Calculated properties

GGA-PBEsol run on wurtzite InN in P63mc finished: cell volume = 62.00 Å³, number of formula units Z = 2
GGA-PBE run on zinc-blende ZnTe finished: unit cell volume (Z = 4) = 236.3 Å³
r²SCAN run on YCrPt6 in P4/mmm finished: unit cell volume (Z = 1) = 128.4 Å³
PET-OMat-S (machine-learned potential) run on LaMnSi2 in Cmcm finished: cell volume = 297.0 Å³, number of atoms in the cell = 16
MACE-MPA-0 (machine-learned potential) run on PbReO3 in P63mc, #186 (remark: doubtful: it relaxed to a cell whose proportions differ from the given one's by over 8%) finished: volume of the unit cell (10 atoms) = 156.5 Å³
r²SCAN+rVV10 run on WMoSeTe3 in P-6m2, #187 finished: cell volume = 293.1 Å³, number of formula units Z = 2
SevenNet-0 (machine-learned potential) run on Heusler TiFe2Sn in Fm-3m, #225 finished: volume of the conventional unit cell (Z = 4) = 220.2 Å³
r²SCAN+rVV10 run on Ag9GaSe6 in P213, #198 finished: volume of the unit cell (64 atoms) = 1367 Å³
LDA run on YAl3N4 in I-42m finished: unit-cell volume = 188.5 Å³, number of atoms in the cell = 16
GFN1-xTB (tight binding) run on SnGe3 in P3m1 finished: volume of the conventional unit cell (4 atoms) = 104.6 Å³
r²SCAN+rVV10 run on CsSc2In3Te8 in C2/m finished: volume of the conventional unit cell = 939.7 Å³, number of formula units Z = 2
r²SCAN run on Zr2WTi2C5 in R-3m finished: cell volume V (hexagonal axes, Z = 6) = 677.4 Å³